Computed values

When In$_{2}$Al$_{4}$AsPSb$_{4}$ in Cm is calculated with DFT (PBEsol), the volume of the conventional unit cell is 679.8 Å³, the number of atoms in the cell is 24 and the volume per atom is 28.32 Å³.

We ran MACE-MPA-0 (machine-learned potential) on BaMg$_{2}$P$_{2}$O$_{8}$ in P$\bar{3}$ and found that its cell volume is 206.3 Å³, its number of formula units Z is 1 and its volume per atom is 15.87 Å³.

When TiAgNiAl in F-43m is calculated with DFT (PBEsol), the conventional cell volume (Z = 4) is 228.1 Å³ and the volume per atom is 14.26 Å³.

We ran MACE-MPA-0 (machine-learned potential) on NaLi$_{2}$Bi$_{3}$S$_{6}$ in C2/m and found that its conventional cell volume (Z = 2) is 545.8 Å³ and its volume per atom is 22.74 Å³.

When Ni$_{3}$Co$_{2}$Cu in P$\bar{3}$m1 is calculated with r2SCAN meta-GGA, the volume of the conventional unit cell (Z = 1) is 66.14 Å³.

When Ca$_{3}$Y$_{6}$Cu$_{5}$Si$_{5}$ in R3m is calculated with r2SCAN meta-GGA, the cell volume (hexagonal axes) is 1376 Å³, the number of formula units Z is 3 and the volume per atom is 24.14 Å³.

When SrHg(CO$_{3}$)$_{2}$ in P2$_{1}$/c is calculated with r2SCAN meta-GGA, the unit cell volume is 283.0 Å³ and the number of atoms in the cell is 20.

We ran PBE+SOC on α-Ge and found that its unit cell volume is 197.4 Å³ and its number of atoms in the cell is 8.

We ran r2SCAN meta-GGA on Ba$_{3}$Lu$_{4}$(PO$_{4}$)$_{6}$ in P2$_{1}$ and found that its unit cell volume is 1082 Å³ and its number of atoms in the cell is 74.

We ran DFT (PBEsol) on Hf$_{2}$CrRh in P4/mmm and found that its conventional cell volume (Z = 1) is 65.06 Å³.

We ran PBE+U on HoEu$_{2}$Co$_{8}$Al in P6$_{3}$/mmc and found that its volume of the unit cell is 370.6 Å³ and its number of formula units Z is 2.

When AgNiCu2 in P4mm is calculated with EAM (force field), the unit-cell volume (4 atoms) is 53.36 Å³ and the volume per atom is 13.34 Å³.

We ran r2SCAN meta-GGA on Ti$_{3}$O$_{5}$ in C2/m and found that its unit cell volume (32 atoms) is 347.9 Å³ and its volume per atom is 10.87 Å³.

We ran r2SCAN meta-GGA on BaAu$_{2}$GaGe in P4/nmm and found that its volume of the unit cell is 228.8 Å³, its number of formula units Z is 2 and its volume per atom is 22.88 Å³.

We ran r2SCAN meta-GGA on BaNi$_{4}$Ga$_{2}$ in P4$_{2}$/mnm and found that its unit cell volume (Z = 2) is 220.5 Å³ and its volume per atom is 15.75 Å³.

When Co$_{2}$Ni$_{3}$Pt$_{3}$Al$_{4}$ in Pm is calculated with r2SCAN meta-GGA, the conventional cell volume is 154.6 Å³ and the number of atoms in the cell is 12.

We ran r2SCAN meta-GGA on MnCoP2 in Pmc21 and found that its unit cell volume (8 atoms) is 93.44 Å³.

When AlVO$_{4}$ in Cmcm is calculated with PET-MAD-S 1.6 (machine-learned potential), the unit cell volume (Z = 4) is 259.0 Å³.

We ran MACE-MPA-0 (machine-learned potential) on MnPdGe in P$\bar{6}$2m and found that its unit cell volume is 134.5 Å³, its number of formula units Z is 3 and its volume per atom is 14.95 Å³.

We ran r2SCAN meta-GGA on Ta2Mn3Ir in R-3m and found that its unit-cell volume (hexagonal axes, 18 atoms) is 265.7 Å³ and its volume per atom is 14.76 Å³.

When SnVO2 in P-1 is calculated with r2SCAN+U+rVV10, the cell volume (Z = 6) is 367.4 Å³.

When LaCuPt$_{2}$Se$_{4}$ in P4$_{2}$/mmc is calculated with r2SCAN+rVV10, the unit cell volume is 347.4 Å³ and the number of formula units Z is 2.

We ran RPBE on LaScTiBiO$_{6}$ in Pm and found that its cell volume is 151.4 Å³ and its number of atoms in the cell is 10.

We ran DFT (PBEsol) on HfV$_{2}$C$_{2}$ in R$\bar{3}$m and found that its unit cell volume (hexagonal axes, 15 atoms) is 170.5 Å³.